Calculated properties

Calculations on Li2TlAlS4 (space group I-42m) with PET-OMAD, quasi-harmonic to first order (on a structure that the potential relaxed and DFT didn't) yield an orientationally averaged coefficient of linear thermal expansion α at room temperature from a machine-learned interatomic potential of 8.0 ppm/K, a mean αL (ML potential, 300–1000 K) of 9.9 ppm/K, a linear thermal expansion coefficient along the a axis at room temperature from a machine-learning potential of 4.6 ppm/K, a linear thermal expansion coefficient along the b axis at room temperature from a machine-learned potential of 4.6 ppm/K and an αc (300 K, MLIP) of 14.7 ppm/K.
With a learned potential, quasi-harmonic to first order, on a structure that the potential relaxed and DFT didn't, we obtain for MgNi3B2 (space group P6_222) an orientationally averaged coefficient of linear thermal expansion α at room temperature from a machine-learned interatomic potential of 9.2 ppm/K, a mean αL (ML potential, 300–1000 K) of 10.8 ppm/K, an average Grüneisen parameter at room temperature from a machine-learning potential of 1.59, a (∂P/∂T)_V at room temperature from a machine-learned interatomic potential of 5.31 MPa/K, a linear thermal expansion coefficient along the a axis at room temperature from a machine-learning potential of 9.7 ppm/K and a linear thermal expansion coefficient along the b axis at room temperature from a machine-learned potential of 9.7 ppm/K.
With a learned potential, quasi-harmonic to first order, on a structure that the potential relaxed and DFT didn't, we obtain for Cs2La3SbTe4 (space group R-3m) an orientationally averaged coefficient of linear thermal expansion α at room temperature from a machine-learned interatomic potential of 13.3 ppm/K, a mean αL (ML potential, 300–1000 K) of 13.4 ppm/K, an average Grüneisen parameter at room temperature from a machine-learning potential of 1.30, a (∂P/∂T)_V at room temperature from a machine-learned interatomic potential of 1.31 MPa/K, a linear thermal expansion coefficient along the a axis at room temperature from a machine-learning potential of 11.5 ppm/K and a linear thermal expansion coefficient along the b axis at room temperature from a machine-learned potential of 11.5 ppm/K.
With a learned potential, quasi-harmonic to first order, on a structure that the potential relaxed and DFT didn't, we obtain for CaWO4 (space group P2/c) an orientationally averaged coefficient of linear thermal expansion α at room temperature from a machine-learned interatomic potential of 13.9 ppm/K, a mean αL (ML potential, 300–1000 K) of 15.3 ppm/K, an average Grüneisen parameter at room temperature from a machine-learning potential of 1.21 and a (∂P/∂T)_V at room temperature from a machine-learned interatomic potential of 2.95 MPa/K. As measured, CaWO4 (scheelite, I41/a) has a linear thermal expansion coefficient of 14.1 10⁻⁶/K (polycrystal, 298 to 1123 K, dilatometry). As measured, CaWO4 (tetragonal, I41/a) has a Grüneisen parameter of 1.177 (293 K, Hill average of measured adiabatic single-crystal elastic constants).
Calculations on PrPdCd2Zn2 (space group Amm2) with a learned potential, quasi-harmonic to first order, on a structure that the potential relaxed and DFT didn't yield an orientationally averaged coefficient of linear thermal expansion α at room temperature from a machine-learned interatomic potential of 16.4 ppm/K, an average Grüneisen parameter at room temperature from a machine-learning potential of 2.04, a (∂P/∂T)_V at room temperature from a machine-learned interatomic potential of 4.18 MPa/K, a linear thermal expansion coefficient along the a axis at room temperature from a machine-learning potential of 10.9 ppm/K, a linear thermal expansion coefficient along the b axis at room temperature from a machine-learned potential of 20.9 ppm/K and an αc (300 K, MLIP) of 17.3 ppm/K.
Calculations on ZnPdPt2O6 (space group Cmmm) with PET-OMAD, quasi-harmonic to first order (on a structure that the potential relaxed and DFT didn't) yield an orientationally averaged coefficient of linear thermal expansion α at room temperature from a machine-learned interatomic potential of 6.5 ppm/K, a mean αL (ML potential, 300–1000 K) of 8.0 ppm/K, a linear thermal expansion coefficient along the a axis at room temperature from a machine-learning potential of 4.7 ppm/K, a linear thermal expansion coefficient along the b axis at room temperature from a machine-learned potential of 8.0 ppm/K and an αc (300 K, MLIP) of 6.8 ppm/K.
Calculations on Cr2Fe3B4 (space group Immm) with a learned potential, quasi-harmonic to first order, on a structure that the potential relaxed and DFT didn't yield an orientationally averaged coefficient of linear thermal expansion α at room temperature from a machine-learned interatomic potential of 5.9 ppm/K, a mean αL (ML potential, 300–1000 K) of 7.4 ppm/K, an average Grüneisen parameter at room temperature from a machine-learning potential of 1.08, a (∂P/∂T)_V at room temperature from a machine-learned interatomic potential of 3.65 MPa/K, a linear thermal expansion coefficient along the a axis at room temperature from a machine-learning potential of 5.3 ppm/K and a linear thermal expansion coefficient along the b axis at room temperature from a machine-learned potential of 8.5 ppm/K.
Calculations on Zr5Ir3B (space group P63/mcm) with a learned potential, quasi-harmonic to first order, on a structure that the potential relaxed and DFT didn't yield an orientationally averaged coefficient of linear thermal expansion α at room temperature from a machine-learned interatomic potential of 8.4 ppm/K, a mean αL (ML potential, 300–1000 K) of 8.7 ppm/K, an average Grüneisen parameter at room temperature from a machine-learning potential of 2.01, a (∂P/∂T)_V at room temperature from a machine-learned interatomic potential of 4.41 MPa/K, a linear thermal expansion coefficient along the a axis at room temperature from a machine-learning potential of 4.5 ppm/K and a linear thermal expansion coefficient along the b axis at room temperature from a machine-learned potential of 4.5 ppm/K.